DFT results

r²SCAN gives Pu2ON (R-3m) a states at Fermi level with spin-orbit coupling of 0.83 per eV per atom.

r²SCAN gives La2PtAg3 (Pmm2) a states at Fermi level with spin-orbit coupling of 0.74 per eV per atom.

r²SCAN predicts that Ba$_{2}$RhAuGa (P4/nmm, #129) has a states at Fermi level with spin-orbit coupling of 0.47 per eV per atom.

r2SCAN+rVV10 gives SrInSnBi (Pmmm) a states at Fermi level with spin-orbit coupling of 0.40 per eV per atom.

r2SCAN+rVV10 predicts that ThRb₂CsI₈ (P2/m) has a states at Fermi level with spin-orbit coupling of 0.05 per eV per atom.

r²SCAN gives Zr$_{4}$InSn (P4/mcc, #124) a states at Fermi level with spin-orbit coupling of 0.72 per eV per atom.

r²SCAN predicts that NiIrSi (Pnma) has a states at Fermi level with spin-orbit coupling of 0.64 per eV per atom and a cohesive energy with spin-orbit coupling of 5.73 eV/atom.

r²SCAN gives CuPdIrS$_{4}$ (Imma, #74) a states at Fermi level with spin-orbit coupling of 0.13 per eV per atom.